Computed values

- CuYCaTeSe2 (Cmcm, orthorhombic): r2SCAN+rVV10 mean net atomic charge of Ca from Bader analysis 1.51 e, mean net atomic charge of Y from Bader analysis 1.91 e, mean net atomic charge of Cu from Bader analysis 0.17 e, mean net atomic charge of Te from Bader analysis -1.09 e, mean net atomic charge of Se from Bader analysis -1.25 e
- Ca3SrN2Br2 (Pm, monoclinic): r²SCAN mean net atomic charge of Sr from Bader analysis 1.42 e, mean net atomic charge of Ca from Bader analysis 1.45 e, mean net atomic charge of N from Bader analysis -2.03 e, mean net atomic charge of Br from Bader analysis -0.85 e